[r2SCAN] Sc4SeS3 [P63/mmc]: rms Fermi velocity √⟨v_F²⟩ = 0.39 ×10⁶ m/s, electron–phonon coupling-weighted log-average phonon energy ħω_log = 21 meV, coupling-weighted RMS phonon energy = 23 meV, λ⟨(ħω)²⟩ = 200 meV², phonon energy at which the cumulative electron-phonon coupling λ(ω) reaches half its total = 20 meV, maximum phonon energy = 44 meV
[r2SCAN] PdAuGa2 [P21/m]: Pd–Ga nearest-neighbor distance = 2.60 Å, Au–Ga nearest-neighbor distance = 2.64 Å
[r2SCAN] Al5As3S3 [Pmm2]: Al-projected ⟨ωph⟩ = 313 1/cm, As-projected ⟨ωph⟩ = 181 1/cm, S-projected ⟨ωph⟩ = 243 1/cm
[LDA] Cd2STe [Pmn21], at 1.5 GPa: wavenumber of the lowest-lying optical phonon at the Brillouin zone centre (negative if imaginary) = 28.07 1/cm
[r²SCAN with HSE06 band edges] ZnInGaO4 [R3m], missing O atom, at (0, 0, 0.36), Wyckoff 3a (remark: further charges may be stable): (+2/0) charge transition level above the VBM = 2.68 eV, (+2/0) charge transition level below the CBM = 0.33 eV
[r²SCAN with spin–orbit coupling] Cd4Te3S [Pmm2] (remark: The undoped crystal's own electrons and holes change the coefficient by 10 μV/K or more up to 10¹⁸ per cm³ at 900 K, and the second set's often at heavier doping and lower temperature too. Those values hang on the gap, and on giving electrons and holes the same relaxation time. r2SCAN usually makes a gap too narrow. HSE06 gives these bands a gap of 1.15 eV): intrinsic a-axis conductivity normalised by the relaxation time τ at 600 K = 0.0015 ×10¹⁸ per Ω m s, intrinsic a-axis conductivity normalised by the relaxation time τ at 900 K = 0.036 ×10¹⁸ per Ω m s, σbb/τ at zero doping and T = 600 K = 0.0011 ×10¹⁸ per Ω m s, σbb/τ at zero doping and T = 900 K = 0.027 ×10¹⁸ per Ω m s, intrinsic c-axis conductivity per unit relaxation time (σc/τ) at T = 600 K = 0.0012 ×10¹⁸ per Ω m s, intrinsic c-axis conductivity per unit relaxation time (σc/τ) at T = 900 K = 0.030 ×10¹⁸ per Ω m s
[r²SCAN+rVV10] SrPd6Sn4 [P-6m2], (11-22) slab: surface energy γ = 1.22 J m-2
[r2SCAN] La3NiPt3 [Imm2]: ωp = 3.23 eV, vF,rms = 3.55 ×10⁵ m/s, resistivity–mean free path product (ρλ) = 18.5 ×10⁻¹⁶ Ω m², min. plasma freq. = 2.17 eV, Drude plasma energy (maximum over directions) = 3.67 eV, resistivity–mean free path product along the best axis = 15.0 ×10⁻¹⁶ Ω m²
[r2SCAN] Y2Pd3Au3 [R32]: spectral reflectance R(λ) at 450 nm = 46 %, spectral reflectance R(λ) at 550 nm = 51 %, spectral reflectance R(λ) at 633 nm = 51 %, spectral reflectance R(λ) at 650 nm = 51 %
[r2SCAN] ZnZr4N3 [P63/mmc]: density of states at the Fermi level = 0.41 per eV per atom
[r²SCANh] MgHgZn2S4 [I-42m]: heat of formation = -0.98 eV per atom
[r2SCAN] YMgNi [C2/m]: width of the hyperbolic frequency range = 0.00 eV, mean imaginary dielectric constant ε₂ due to interband transitions at wavelengths of 800 to 2500 nm = 38
[r²SCAN+rVV10] Cs3Sr2Br4Cl3 [Imm2]: Cs 5p electron count per atom (filled states) = 6.0, centroid of the occupied Cs 5p PDOS (E_VBM = 0) = -6.49 eV, Br 4p electron count per atom (filled states) = 5.8, centroid of the occupied Br 4p PDOS (E_VBM = 0) = -0.65 eV, Cl 3p electron count per atom (filled states) = 5.8, centroid of the occupied Cl 3p PDOS (E_VBM = 0) = -1.31 eV
[r²SCAN+rVV10] VSbSe [C2/m]: Se 4p electron count per atom (filled states) = 4.4, occupied Se 4p band center relative to the Fermi level = -3.70 eV
[HSE06] In4AlP2N3 [Imm2] (remark: doubtful: it includes the strain energy of another functional's geometry): alloy formation enthalpy from the Imm2 parent compounds In4AlP5 and In4AlN5 = 165.0 meV/atom
[r²SCAN+U] CuCdO2 [Pmma]: average volume per atom = 11.7 A^3/atom